| compound | theory | remark | result | measured |
|---|---|---|---|---|
| ZrS2 (0001) (P-3m1) on top of BiOF (001) (P4/nmm) | r2SCAN+rVV10 with HSE06 band edges | - | VBM of ZrS2 relative to BiOF 0.686 eV; CBM of ZrS2 relative to BiOF -1.85 eV | - |
| Pb3O4 (100) (Pbam) on top of GaAs (110) (F-43m) | r2SCAN+rVV10 with HSE06 band edges | - | VBM of Pb3O4 relative to GaAs -0.65 eV; CBM of Pb3O4 relative to GaAs -0.21 eV | - |
| Cu3AsS4 (110) (Pmn21) on top of ScVO4 (110) (I41/amd) | r2SCAN+rVV10 with HSE06 band edges | - | VBM of Cu3AsS4 relative to ScVO4 3.18 eV; CBM of Cu3AsS4 relative to ScVO4 0.01 eV | - |
| AlN (10-10) (P63mc) on top of CuBS2 (103) (I-42d), coincidence cell 2 | r2SCAN+rVV10 with HSE06 band edges | - | VBM of AlN relative to CuBS2 -0.839 eV; CBM of AlN relative to CuBS2 2.07 eV | - |
| CdSe (110) (F-43m) on top of PbSe (110) (Fm-3m) | r2SCAN+rVV10 with HSE06 band edges | - | VBM of CdSe relative to PbSe -0.982 eV | - |
| CdF2 (110) (Fm-3m) on top of Ca2SnO4 (101) (Pbam), coincidence cell 2 | r2SCAN+rVV10 with HSE06 band edges | - | VBM of CdF2 relative to Ca2SnO4 -2.50 eV; CBM of CdF2 relative to Ca2SnO4 -1.75 eV | - |
| LiCl (100) (Fm-3m) on top of YN (100) (Fm-3m), coincidence cell 2 | r2SCAN+rVV10 with HSE06 band edges | - | VBM of LiCl relative to YN -4.01 eV; CBM of LiCl relative to YN 2.82 eV | - |
| YNbO4 (010) (C2/c) on top of TiO2 (100) (P42/mnm) | r2SCAN+rVV10 with HSE06 band edges | - | VBM of YNbO4 relative to TiO2 -0.582 eV; CBM of YNbO4 relative to TiO2 1.23 eV | - |
| Pnnm In4Se3(010) on Fddd Ag2SeO4(011) | r2SCAN+rVV10 with HSE06 band edges | - | VBM of In4Se3 relative to Ag2SeO4 1.90 eV; CBM of In4Se3 relative to Ag2SeO4 0.49 eV | - |
| Cu2O (111) (Pn-3m) on top of Ba5Nb4O15 (0001) (P-3m1) | r2SCAN+rVV10 with HSE06 band edges | - | VBM of Cu2O relative to Ba5Nb4O15 2.59 eV; CBM of Cu2O relative to Ba5Nb4O15 0.44 eV | - |
| LaOCl (001) (P4/nmm) on top of KMgF3 (100) (Pm-3m) | r2SCAN+rVV10 with HSE06 band edges | - | VBM of LaOCl relative to KMgF3 0.860 eV; CBM of LaOCl relative to KMgF3 -3.34 eV | - |
| InP (110) (F-43m) on top of AgInS2 (110) (I-42d), coincidence cell 2 | HSE06 hybrid DFT | not checked against measurements | VBM of InP relative to AgInS2 0.45 eV; CBM of InP relative to AgInS2 0.38 eV | - |
| GaSb (100) (F-43m) on top of CdSe (100) (F-43m), coincidence cell 3 | r2SCAN+rVV10 | - | VBM of GaSb relative to CdSe 1.09 eV | - |
| Al2O3 (01-12) (R-3c) on top of BAs (110) (F-43m) | r2SCAN+rVV10 with HSE06 band edges | - | VBM of Al2O3 relative to BAs -4.54 eV; CBM of Al2O3 relative to BAs 1.90 eV | - |
| C (110) (Fd-3m) on top of SiC (110) (F-43m) | r2SCAN+rVV10 with HSE06 band edges | - | VBM of C relative to SiC 1.04 eV; CBM of C relative to SiC 4.12 eV | C on SiC (4H): Schottky barrier for holes 2.7 eV (graphite multilayer contact, solid state graphitization), Schottky barrier for electrons 0.91 eV (transferred CVD graphene contact, zero bias, thermionic emission J-V-T) |
| Pnma SrZnO2(001) on P212121 BaGeO3(001) | r2SCAN+rVV10 with HSE06 band edges | - | VBM of SrZnO2 relative to BaGeO3 1.27 eV; CBM of SrZnO2 relative to BaGeO3 -0.38 eV | - |